Simulation summary

compound  space group  theory  unit cell volume (10 atoms) [Å³]
Li3PH5B  #1  r2SCAN+rVV10  103.9